Simulation summary

Th4Zr3MoSb4 (space group C2/m); r²SCAN; magnetic moment 0.00 μB per formula unit
Ni3Zn (space group I4/mmm); r²SCAN; magnetic moment 1.6 μB per formula unit
ZnAlON (space group Pca2_1); HSEsol; magnetic moment 0.00 μB per formula unit
Gd2SnAt2 (space group P-3m1); r²SCAN+rVV10; magnetic moment 0.00 μB per formula unit